First-principles data

| formula | space group | method | remark | result |
|---|---|---|---|---|
| C4Ni4Tm | P4_2/n | PBE | - | volume of the conventional unit cell 183.2 Å³; number of formula units Z 2; volume per atom 10.18 Å³ |
| Pb4ZnSeTe4 | I4/mmm | GFN1-xTB (tight binding) | - | volume of the conventional unit cell 578.0 Å³; number of atoms in the cell 20; volume per atom 28.90 Å³ |
| Hg4S3Te | Pmn2_1 | r²SCAN+rVV10 | - | volume of the conventional unit cell 442.7 Å³; number of atoms in the cell 16 |
| Au3Nb2 | Immm | vdW-DF2 | - | volume of the conventional unit cell 193.9 Å³; number of atoms in the cell 10; volume per atom 19.39 Å³ |
| Ag8Au | I4/mmm | r2SCAN | - | volume of the conventional unit cell (Z = 2) 311.2 Å³; volume per atom 17.29 Å³ |
| Cu4FeIn | F-43m | r2SCAN | not the ground state | volume of the conventional unit cell 323.4 Å³; number of formula units Z 4; volume per atom 13.47 Å³ |
| B2GeO6Pb | R-3 | PBE | - | volume of the conventional unit cell (hexagonal axes, 30 atoms) 348.1 Å³; volume per atom 11.60 Å³ |
| MoRu2Ni2Al4 | P3m1 | r2SCAN | - | volume of the conventional unit cell (9 atoms) 139.6 Å³; volume per atom 15.51 Å³ |
| AsCrFe | P-62m | r2SCAN | - | volume of the conventional unit cell (Z = 3) 130.7 Å³ |
| AlGaLiNO2 | Cmc2_1 | HSE06 | - | volume of the conventional unit cell 252.7 Å³; number of atoms in the cell 24 |
| Ca2SnGeF8 | P4mm | r²SCAN+rVV10 | - | volume of the conventional unit cell 164.8 Å³; number of formula units Z 1 |
| SnSe (tin monoselenide) | I4/m | PBEsol | - | volume of the conventional unit cell (Z = 8) 506.9 Å³ |
| CSU3 | Cmcm | r2SCAN | - | volume of the conventional unit cell 366.8 Å³; number of formula units Z 4 |
| MgIn2O4 | Imma | PBEsol | - | volume of the conventional unit cell 351.3 Å³; number of formula units Z 4 |
| FH15Mg8 | Cm | HSE06 | - | volume of the conventional unit cell 747.4 Å³; number of atoms in the cell 48 |
| C12H7NO3 | P-1 | rVV10 | - | volume of the conventional unit cell (46 atoms) 443.5 Å³; volume per atom 9.641 Å³ |